According to r2SCAN+rVV10, As4Ba4Cr (P4_2/nmc, #137) has a magnetic moment of 0.00 μB/formula unit.

According to r2SCAN+rVV10, Cd4Cu3Ni2Zn3 (Amm2, #38) has a magnetic moment per formula unit of 0.00 μB.

At the r²SCAN level, GaPt3Sc4 (Im-3m, #229) shows a total moment μ_tot of 0.00 μB per formula unit.

At the r²SCAN level, MnNb3O6 (P6_322, #182) shows a net magnetic moment of 4.31 μB/formula unit.

According to r²SCAN, GeNNi2Sr2 (Immm, #71) has a magnetic moment of 1.12 μB/formula unit.

According to HSE, B2H8LiNa (P3m1, #156) has a total spin moment of 0.00 μB/formula unit.

According to PBEsol+SOC, HfFeIrZn (F-43m) (remark: another spin order may be lower) has a total spin moment per formula unit of 0.90 μB.

At the GGA-PBE level, Cs2NaSb (Cmcm, #63) shows a net moment per formula unit of 0.00 μB.

According to GGA-PBEsol, Cr3FeTa2 (R-3m, #166) has a total spin moment per formula unit of 1.30 μB.

According to r²SCAN, AuC3N3Zn (Aem2, #39) has a total magnetic moment of 0.00 μB per formula unit.

At the GGA-PBEsol level, AlFeRh2 (P4/mmm, #123) (remark: other calculations of this phase find no net moment) shows a magnetic moment per formula unit of 4.12 μB.

According to r²SCAN, CsCu3Se5Tm2 (Cmcm, #63) (remark: 4f moments left out) has a magnetic moment of 0.00 μB/formula unit.

According to r²SCAN, KPtSe (P-6m2, #187) has a net magnetic moment of 0.00 μB per formula unit.

According to r²SCAN, RbNaCu6S4 (Cm) has a magnetic moment per formula unit of 0.00 μB.

According to r2SCAN+rVV10, Nb3S3Te (P6_3/m, #176) has a total spin moment per formula unit of 0.00 μB.

According to r2SCAN+rVV10, CsH2I2Rb3Se2 (R3m, #160) has a total spin moment of 0.00 μB per formula unit.

At the PBEsol+SOC level, FePtCu2 (I-4m2) shows a magnetic moment per formula unit of 3.30 μB.

At the HISS level, CrPS3Te (C2/m) (remark: other calculations of this phase find no net moment) shows a total spin moment of 3.0 μB/formula unit.

According to PBE+U, LiV3Zn2O8 (C2/m) (remark: other calculations of this phase find no net moment) has a magnetic moment of 4.00 μB per formula unit.

At the r2SCAN+U level, Fe2Li3O5 (P-1, #2) shows a magnetic moment of 0.00 μB per formula unit.

At the DFT-LDA level, MgTiAu2Si2 (P-6m2) shows a magnetic moment of 0.00 μB/formula unit.

At the r²SCAN level, AlBiO6Y2 (Cmc2_1, #36) shows a magnetic moment per formula unit of 0.00 μB.

According to GGA-PBEsol, Hf2Ti4Os5Hg (P4/mmm) has a total magnetic moment of 0.00 μB per formula unit.

According to r²SCAN, Cr3Se8TlV2 (C2/m, #12) (remark: the magnetic order is undecided) has a net magnetic moment of 7.0 μB/formula unit.

At the r²SCAN level, AuF6Sn (P-1, #2) shows a total magnetic moment per formula unit of 0.00 μB.

At the r²SCAN level, Co2K5S6 (Cm, #8) shows a total magnetic moment of 0.00 μB per formula unit.

According to r2SCAN+U, V2W3O14 (P21/c) has a total spin moment per formula unit of 0.00 μB.

At the r2SCAN+D4 level, CuHS (P2/c, #13) shows a total magnetic moment of 0.00 μB per formula unit.

At the r²SCAN level, C16CoTa8Ti7 (P-1, #2) shows a magnetic moment of 0.00 μB per formula unit.

According to r2SCAN+rVV10, MoH2F8 (P1) has a magnetic moment per formula unit of 0.00 μB.

At the vdW-DF-cx level, K2Sr8Te9 (P2/m, #10) shows a net moment of 0.00 μB/formula unit.

According to r²SCAN, ziesite (copper divanadate) has a total spin moment of 0.00 μB/formula unit.